Calculated properties

BaIrIn6 (space group P4/mmm) by r²SCAN -> unit cell volume 209.9 Å³, number of formula units Z 1, volume per atom 26.24 Å³
KGaTe2 (space group I-42d) by HSE06+D3 -> unit cell volume 533.3 Å³, number of atoms in the cell 16
KLaO2 (space group P63/mmc) by MACE-MPA-0 (machine-learned potential) -> unit cell volume (8 atoms) 153.3 Å³
W2Ta2Sc3RbO16 (space group C2/m, #12) by HSE -> unit cell volume (Z = 2) 766.1 Å³, volume per atom 15.96 Å³
CaY3Sb4 (calcium yttrium antimonide) (space group P2/c, #13) by r2SCAN+rVV10 -> unit cell volume 482.1 Å³, number of formula units Z 2
Mn3Ni (space group Fm-3m) by r²SCAN -> unit cell volume (Z = 4) 212.5 Å³
LiZnGaAs2 (lithium zinc gallium arsenide) (space group I212121, #24) by r2SCAN+rVV10 -> unit cell volume 384.2 Å³, number of atoms in the cell 20
Ti6Bi2P (titanium bismuth phosphide) (space group P-62m, #189) by GGA-PBEsol -> unit cell volume 159.3 Å³, number of atoms in the cell 9
Zr5Ti3Cd4Au4 intermetallic (space group Pm, #6) by r²SCAN -> unit cell volume 316.0 Å³, number of atoms in the cell 16
LuSeF (space group I4/mmm) by r²SCAN -> unit cell volume (24 atoms) 569.0 Å³
Ca4ZnO5 (calcium zinc oxide) (space group I4, #79) by r²SCAN -> unit cell volume (Z = 2) 260.4 Å³
Al12P9SbAs2 (space group Cm) by SevenNet-0 (machine-learned potential) -> unit cell volume 1045 Å³, number of atoms in the cell 48
BaH2 (barium hydride) (space group Pnma, #62) by r²SCAN -> unit cell volume (12 atoms) 221.9 Å³, volume per atom 18.49 Å³
FeCuLaBaO5 (space group Pmm2, #25) by r2SCAN+U -> unit cell volume (Z = 1) 120.7 Å³, volume per atom 13.41 Å³
GaSeCl (space group P21/m, #11) by HSE06+D3 -> unit cell volume (6 atoms) 167.5 Å³
W8Cr2Re5 intermetallic (space group P42/mnm, #136) by GGA-PBE -> unit cell volume (30 atoms) 468.9 Å³
Ce5Am3N8 (cerium americium nitride) (space group R-3m, #166) by r²SCAN -> unit cell volume (hexagonal axes, 48 atoms) 772.8 Å³
K2PdSe2 (space group Immm) by r²SCAN -> unit cell volume (10 atoms) 271.3 Å³
AlTlAgCuS4 (space group I-4, #82) by r²SCAN -> unit cell volume (Z = 2) 346.8 Å³
RbMnF3 (rubidium manganese fluoride) (space group P63/mmc, #194) by r2SCAN+U -> unit cell volume 173.3 Å³, number of formula units Z 2
RbMnSe2 (rubidium manganese selenide) (space group I-4m2, #119) by GGA-PBEsol -> unit cell volume 214.7 Å³, number of atoms in the cell 8, volume per atom 26.84 Å³
In2TeS (space group Cm, #8) by r2SCAN+D3(BJ) -> unit cell volume 248.8 Å³, number of atoms in the cell 8
Ti3Ru5Ge2 (titanium ruthenium germanide) (space group R-3m, #166) by r²SCAN -> unit cell volume (hexagonal axes, 30 atoms) 417.0 Å³
Hg2STe (space group P4/mmm, #123) by LDA -> unit cell volume (4 atoms) 93.47 Å³